{"compound": "Na2HCl", "space_group": "P4/mmm", "method": "PET-OMAD-S (machine-learned potential)", "cell volume per atom [Å3/atom]": 19.4}
{"compound": "hexagonal hafnium diboride", "method": "r2SCAN", "remark": "without LO-TO splitting", "highest optical phonon frequency at Γ [cm^-1]": 814}
{"compound": "Ba3Ga2N4", "space_group": "Pnna", "method": "r2SCAN", "ε∞": 6.36, "wavenumber of the lowest optical phonon at the Γ point [cm^-1]": 27, "highest optical phonon frequency for q → 0 including the nonanalytic term [cm^-1]": 611, "average frequency ω_avg of the polar lattice vibrations [cm^-1]": 55}
{"compound": "Li3Co2(PO4)(P2O7)", "space_group": "P1", "system": "element: Li", "method": "r²SCAN+U", "average binding energy of interstitial Li [eV/atom]": 1.21, "average Li intercalation voltage [V]": 1.21, "volume increase of the Li-filled structure relative to the unfilled host [%]": -3.7, "inserted Li per f.u.": 1}
{"compound": "CaVHO2", "space_group": "P4/mmm", "method": "r2SCAN", "density [g/cm³]": 3.93, "decomposition energy ΔEd (compound minus competing phases) [meV per atom]": -5, "cohesive energy [eV/atom]": 5.21}
{"compound": "CsAg2Sc3Te6", "space_group": "C2/m", "method": "HSEsol", "formation energy [eV/atom]": -1.16}
{"compound": "RbK2CrF6", "space_group": "Fm-3m", "method": "r²SCAN+U", "density [g/cm³]": 3.04}
{"compound": "TiWC2", "space_group": "R-3m", "method": "r²SCAN+rVV10", "cell volume per atom [Å3/atom]": 10.1}